## ZrPtSb (F-43m, No. 216)
r²SCAN results
calculated electronic band gap: 0.00 eV

## AlCu2 (I4/mmm)
DFT-LDA results
calculated electronic band gap: 0.00 eV

## Hf4TiC2N3 (R3m, No. 160), +1.5% uniaxial strain along [0001], other dimensions held
rSCAN results
calculated electronic band gap: 0.00 eV

## BaRu2Ge2 (I4/mmm, No. 139)
GGA-PBE results
calculated electronic band gap: 0.00 eV

## Pb2FeReO6 (Imma, No. 74)
r2SCAN+U results
calculated electronic band gap: 0.00 eV

## Mn4Co4SiP3 (Pm, No. 6)
r²SCAN results
calculated electronic band gap: 0.00 eV

## BiCuOI2 (P4/nmm, No. 129)
rev-vdW-DF2 results
calculated electronic band gap: 0.06 eV

## SiPS (Cmm2, No. 35)
HSE results
calculated electronic band gap: 2.05 eV

## Mg2SeS (R-3m, No. 166)
an optimally tuned hybrid with spin-orbit coupling results
calculated electronic band gap: 3.53 eV

## zinc-blende ZnSe (F-43m), -2% biaxial strain in the (001) plane
PBE0@PBE results
calculated electronic band gap: 3.14 eV
measured: unstrained ZnSe (cubic, F-43m): band gap = 2.8 eV

## Ca3NpN4 (I4/mmm, No. 139)
r²SCAN results
calculated electronic band gap: 1.44 eV

## AlPS4 (P222, No. 16)
HSE results
calculated electronic band gap: 3.69 eV